DFT results

[DFT-r2SCAN] rhombohedral PaAcO4 (R-3m): unit cell volume (hexagonal axes) = 268.2 Å³, number of atoms in the cell = 18
[DFT-PBE] Zn2Sc3GaO8 (R-3m): unit cell volume (hexagonal axes, 42 atoms) = 497.0 Å³
[rev-vdW-DF2] orthorhombic BeF2 (Pbcm): unit cell volume = 128.4 Å³, number of formula units Z = 4
[MACE-MPA-0 (machine-learned potential)] rhombohedral Pt3Co3Fe (R3m): unit cell volume (hexagonal axes) = 283.8 Å³, number of atoms in the cell = 21
[MACE-MPA-0 (machine-learned potential)] orthorhombic PdRbKH2 (Cmcm): unit cell volume = 455.0 Å³, number of formula units Z = 4
[r2SCAN+rVV10] GeF2 (P41212): unit cell volume (Z = 4) = 186.7 Å³
[DFT-PBE] In2GaP2As (Imm2): unit cell volume (Z = 2) = 306.0 Å³
[r2SCAN+rVV10] monoclinic HgAg2SiTe3Se (Cm): unit cell volume = 468.6 Å³, number of formula units Z = 2, volume per atom = 29.29 Å³